{"formula": "Ta2MgCaN4", "sg": "I-4m2", "xc": "DFT (PBE)", "cell volume [Å³]": 178.8, "number of atoms in the cell": 16}
{"formula": "HgCd5S3Se3", "sg": "P3m1", "xc": "hybrid DFT (HSE06)", "cell volume [Å³]": 327.3, "number of formula units Z": 1, "volume per atom [Å³]": 27.28}
{"formula": "AgTaRb2Po4", "sg": "Fddd", "xc": "r2SCAN+rVV10", "cell volume [Å³]": 2525, "number of atoms in the cell": 64}
{"formula": "ThOS", "sg": "P4/nmm", "xc": "DFT (r2SCAN)", "cell volume (Z = 2) [Å³]": 107.1}
{"formula": "Al3Zr3C5", "sg": "R3m", "xc": "DFT (r2SCAN)", "cell volume (hexagonal axes, Z = 3) [Å³]": 407.9}
{"formula": "Ge2SSe3", "sg": "C2", "xc": "PET-OMat-S (machine-learned potential)", "cell volume [Å³]": 346.8, "number of formula units Z": 2}
{"formula": "Pb6SSeTe4", "sg": "Cm", "xc": "DFT (r2SCAN)", "cell volume (24 atoms) [Å³]": 786.3, "volume per atom [Å³]": 32.76}
{"formula": "Ba6Cm2Mo3O18", "sg": "P-1", "xc": "r2SCAN+U", "cell volume (58 atoms) [Å³]": 895.5}
{"formula": "Zr3Si3Sb8", "sg": "P-6", "xc": "DFT (PBEsol)", "cell volume [Å³]": 327.2, "number of formula units Z": 1}
{"formula": "Th2CoOsSi2", "sg": "Imm2", "xc": "DFT (r2SCAN)", "cell volume (Z = 2) [Å³]": 241.9}
{"formula": "Al2YLuO6", "sg": "R32", "xc": "DFT (PBEsol)", "cell volume (hexagonal axes) [Å³]": 298.9, "number of formula units Z": 3}
{"formula": "Sr2MoOS3", "sg": "P1", "xc": "DFT (r2SCAN)", "cell volume (84 atoms) [Å³]": 1795, "volume per atom [Å³]": 21.37}
{"formula": "baddeleyite-type NbON", "sg": "P21/c", "xc": "r2SCAN+D4", "cell volume [Å³]": 127.7, "number of atoms in the cell": 12, "volume per atom [Å³]": 10.64}
{"formula": "Rh2RuPaH", "sg": "P4/mmm", "xc": "DFT (r2SCAN)", "cell volume [Å³]": 67.10, "number of formula units Z": 1}
{"formula": "Ti3Si5Ge", "sg": "C2", "xc": "hybrid DFT (HSE06)", "cell volume [Å³]": 255.0, "number of formula units Z": 2}
{"formula": "pyrite-type RuS2", "xc": "r2SCAN+rVV10", "cell volume [Å³]": 177.2, "number of atoms in the cell": 12, "volume per atom [Å³]": 14.77}
{"formula": "SnCuPd2", "sg": "P4/mmm", "xc": "DFT (r2SCAN)", "cell volume (8 atoms) [Å³]": 123.3}
{"formula": "Zn5HgTe6", "sg": "Cm", "xc": "DFT (r2SCAN)", "cell volume [Å³]": 710.3, "number of atoms in the cell": 24}
{"formula": "AlLaSrGeO6", "sg": "F-43m", "xc": "hybrid DFT (HSE06)", "cell volume (40 atoms) [Å³]": 435.2, "volume per atom [Å³]": 10.88}
{"formula": "Sc2CI2", "sg": "P-3m1", "xc": "r2SCAN+rVV10", "cell volume [Å³]": 115.6, "number of atoms in the cell": 5, "volume per atom [Å³]": 23.13}
{"formula": "AlPt4Ni3", "sg": "I4/mmm", "xc": "DFT (r2SCAN)", "cell volume [Å³]": 213.6, "number of atoms in the cell": 16, "volume per atom [Å³]": 13.35}
{"formula": "Cu3Sc2Se6O18", "sg": "P21/c", "xc": "r2SCAN+U", "cell volume (58 atoms) [Å³]": 828.2}
{"formula": "SnY5Se4", "sg": "I4/m", "xc": "DFT (r2SCAN)", "cell volume (Z = 2) [Å³]": 505.5}
{"formula": "Co2Ca2O5", "sg": "Pnma", "xc": "r2SCAN+U", "cell volume [Å³]": 429.1, "number of atoms in the cell": 36, "volume per atom [Å³]": 11.92}
{"formula": "FrIO4", "sg": "I41/a", "xc": "DFT (r2SCAN)", "cell volume [Å³]": 548.6, "number of atoms in the cell": 24, "volume per atom [Å³]": 22.86}
{"formula": "InGaSb2", "sg": "P3m1", "xc": "DFT (PBEsol)", "cell volume [Å³]": 125.4, "number of formula units Z": 1}
{"formula": "MgScSbTe", "sg": "P3m1", "xc": "r2SCAN+rVV10", "cell volume [Å³]": 103.9, "number of atoms in the cell": 4}
{"formula": "Ni5Fe2Mn", "sg": "Cmmm", "xc": "PET-OMat-S (machine-learned potential)", "cell volume [Å³]": 180.3, "number of atoms in the cell": 16}
{"formula": "chalcopyrite AlGaAs2", "xc": "DFT (r2SCAN)", "cell volume (16 atoms) [Å³]": 365.0, "volume per atom [Å³]": 22.81}
{"formula": "SnRh2U", "sg": "I4/mmm", "xc": "DFT (r2SCAN)", "cell volume [Å³]": 149.8, "number of formula units Z": 2}
{"formula": "Ga5PAs2Sb2", "sg": "Cm", "xc": "DFT (PBE)", "cell volume [Å³]": 509.4, "number of atoms in the cell": 20}
{"formula": "Hf2Cs2O5", "sg": "C2/m", "xc": "DFT (r2SCAN)", "cell volume (Z = 2) [Å³]": 365.6}